[Boltzmann equation in r2SCAN+rVV10, with Se's mass set to 16] tetragonal beryllium selenate [I-4], temperature: 300, mass of: Se, mass: 16.0: wave-like tunneling fraction of the lattice thermal conductivity at room temperature from the Boltzmann transport equation in r2SCAN with the mass of one element altered = 0.80 %, relative weight of four-phonon processes in the scattering of heat-conducting phonons at room temperature after changing the mass of one atomic species (r2SCAN Boltzmann transport) = 16.6 %, mean free path above which phonons carry half of the heat at room temperature (Boltzmann transport equation, r²SCAN, altered mass for one element) = 25.6 nm, a-axis lattice thermal conductivity κ_lat at room temperature with mass substitution on one element (r2SCAN, phonon BTE) = 19.33 W/m·K, κ_L along b at room temperature (r2SCAN, phonon BTE, modified mass for one element) = 19.33 W/m·K, κ_ph ∥ c (300 K, phonon BTE, DFT-r2SCAN, modified mass for one element) = 17.53 W/m·K
[Boltzmann equation in r2SCAN+rVV10, with P's mass set to 74.9] rhombohedral ThSrAsP [R3m], temperature: 300, grain: 50, mass of: P, mass: 74.9: wave-like tunneling fraction of the lattice thermal conductivity at room temperature from the Boltzmann transport equation in r2SCAN with the mass of one element altered = 0.56 %, relative weight of four-phonon processes in the scattering of heat-conducting phonons at room temperature after changing the mass of one atomic species (r2SCAN Boltzmann transport) = 8.9 %, mean free path above which phonons carry half of the heat at room temperature (Boltzmann transport equation, r²SCAN, altered mass for one element) = 37.7 nm, a-axis lattice thermal conductivity κ_lat at room temperature with mass substitution on one element (r2SCAN, phonon BTE) = 9.91 W/m·K, κ_L along b at room temperature (r2SCAN, phonon BTE, modified mass for one element) = 9.91 W/m·K, κ_ph ∥ c (300 K, phonon BTE, DFT-r2SCAN, modified mass for one element) = 6.00 W/m·K
[Boltzmann equation in r2SCAN, with Ca's mass set to 87.6] monoclinic CaTe3O8 [C2/c], temperature: 300, mass of: Ca, mass: 87.6: wave-like tunneling fraction of the lattice thermal conductivity at room temperature from the Boltzmann transport equation in r2SCAN with the mass of one element altered = 9.17 %, relative weight of four-phonon processes in the scattering of heat-conducting phonons at room temperature after changing the mass of one atomic species (r2SCAN Boltzmann transport) = 4.4 %, mean free path above which phonons carry half of the heat at room temperature (Boltzmann transport equation, r²SCAN, altered mass for one element) = 29.7 nm, a-axis lattice thermal conductivity κ_lat at room temperature with mass substitution on one element (r2SCAN, phonon BTE) = 3.58 W/m·K, κ_L along b at room temperature (r2SCAN, phonon BTE, modified mass for one element) = 2.71 W/m·K, κ_ph ∥ c (300 K, phonon BTE, DFT-r2SCAN, modified mass for one element) = 5.11 W/m·K
[Boltzmann equation in r2SCAN, with Sn's mass set to 72.6] Al2SnO4F2 [Pnma], temperature: 300, mass of: Sn, mass: 72.6: wave-like tunneling fraction of the lattice thermal conductivity at room temperature from the Boltzmann transport equation in r2SCAN with the mass of one element altered = 6.50 %, relative weight of four-phonon processes in the scattering of heat-conducting phonons at room temperature after changing the mass of one atomic species (r2SCAN Boltzmann transport) = 3.0 %, mean free path above which phonons carry half of the heat at room temperature (Boltzmann transport equation, r²SCAN, altered mass for one element) = 44.2 nm, a-axis lattice thermal conductivity κ_lat at room temperature with mass substitution on one element (r2SCAN, phonon BTE) = 8.93 W/m·K, κ_L along b at room temperature (r2SCAN, phonon BTE, modified mass for one element) = 10.19 W/m·K, κ_ph ∥ c (300 K, phonon BTE, DFT-r2SCAN, modified mass for one element) = 8.89 W/m·K
[Boltzmann equation in r2SCAN, with B's mass set to 27] tetragonal AlBN2 [I-42d], temperature: 300, grain: 20, mass of: B, mass: 27.0: wave-like tunneling fraction of the lattice thermal conductivity at room temperature from the Boltzmann transport equation in r2SCAN with the mass of one element altered = 1.00 %, relative weight of four-phonon processes in the scattering of heat-conducting phonons at room temperature after changing the mass of one atomic species (r2SCAN Boltzmann transport) = 1.0 %, mean free path above which phonons carry half of the heat at room temperature (Boltzmann transport equation, r²SCAN, altered mass for one element) = 107.0 nm, a-axis lattice thermal conductivity κ_lat at room temperature with mass substitution on one element (r2SCAN, phonon BTE) = 90.97 W/m·K, κ_L along b at room temperature (r2SCAN, phonon BTE, modified mass for one element) = 90.97 W/m·K, κ_ph ∥ c (300 K, phonon BTE, DFT-r2SCAN, modified mass for one element) = 73.70 W/m·K
[Boltzmann equation in r2SCAN+rVV10, with Mg's mass set to 200.6] MgHgSn2P4 [I-4], temperature: 300, mass of: Mg, mass: 200.6: wave-like tunneling fraction of the lattice thermal conductivity at room temperature from the Boltzmann transport equation in r2SCAN with the mass of one element altered = 1.03 %, relative weight of four-phonon processes in the scattering of heat-conducting phonons at room temperature after changing the mass of one atomic species (r2SCAN Boltzmann transport) = 22.8 %, mean free path above which phonons carry half of the heat at room temperature (Boltzmann transport equation, r²SCAN, altered mass for one element) = 156.7 nm, a-axis lattice thermal conductivity κ_lat at room temperature with mass substitution on one element (r2SCAN, phonon BTE) = 4.88 W/m·K, κ_L along b at room temperature (r2SCAN, phonon BTE, modified mass for one element) = 4.88 W/m·K, κ_ph ∥ c (300 K, phonon BTE, DFT-r2SCAN, modified mass for one element) = 4.76 W/m·K
[Boltzmann equation in r2SCAN+rVV10, with Ga's mass set to 27] orthorhombic gallium aluminum phosphide GaAl4P5 [Cmc21], temperature: 300, grain: 20, mass of: Ga, mass: 27.0: wave-like tunneling fraction of the lattice thermal conductivity at room temperature from the Boltzmann transport equation in r2SCAN with the mass of one element altered = 1.40 %, relative weight of four-phonon processes in the scattering of heat-conducting phonons at room temperature after changing the mass of one atomic species (r2SCAN Boltzmann transport) = 8.9 %, mean free path above which phonons carry half of the heat at room temperature (Boltzmann transport equation, r²SCAN, altered mass for one element) = 319.4 nm, a-axis lattice thermal conductivity κ_lat at room temperature with mass substitution on one element (r2SCAN, phonon BTE) = 67.60 W/m·K, κ_L along b at room temperature (r2SCAN, phonon BTE, modified mass for one element) = 84.30 W/m·K, κ_ph ∥ c (300 K, phonon BTE, DFT-r2SCAN, modified mass for one element) = 80.20 W/m·K
[Boltzmann equation in r2SCAN+rVV10, with Cl's mass set to 79.9] rhombohedral IrTe6Cl3 [R-3c], temperature: 300, mass of: Cl, mass: 79.9: wave-like tunneling fraction of the lattice thermal conductivity at room temperature from the Boltzmann transport equation in r2SCAN with the mass of one element altered = 12.00 %, relative weight of four-phonon processes in the scattering of heat-conducting phonons at room temperature after changing the mass of one atomic species (r2SCAN Boltzmann transport) = 19.0 %, mean free path above which phonons carry half of the heat at room temperature (Boltzmann transport equation, r²SCAN, altered mass for one element) = 9.2 nm, a-axis lattice thermal conductivity κ_lat at room temperature with mass substitution on one element (r2SCAN, phonon BTE) = 0.43 W/m·K, κ_L along b at room temperature (r2SCAN, phonon BTE, modified mass for one element) = 0.43 W/m·K, κ_ph ∥ c (300 K, phonon BTE, DFT-r2SCAN, modified mass for one element) = 1.85 W/m·K
[Boltzmann equation in r2SCAN, with Co's mass set to 27] spinel Co2ZnS4, temperature: 300, mass of: Co, mass: 27.0: wave-like tunneling fraction of the lattice thermal conductivity at room temperature from the Boltzmann transport equation in r2SCAN with the mass of one element altered = 1.59 %, relative weight of four-phonon processes in the scattering of heat-conducting phonons at room temperature after changing the mass of one atomic species (r2SCAN Boltzmann transport) = 3.3 %, mean free path above which phonons carry half of the heat at room temperature (Boltzmann transport equation, r²SCAN, altered mass for one element) = 167.3 nm, a-axis lattice thermal conductivity κ_lat at room temperature with mass substitution on one element (r2SCAN, phonon BTE) = 21.56 W/m·K, κ_L along b at room temperature (r2SCAN, phonon BTE, modified mass for one element) = 21.56 W/m·K, κ_ph ∥ c (300 K, phonon BTE, DFT-r2SCAN, modified mass for one element) = 21.56 W/m·K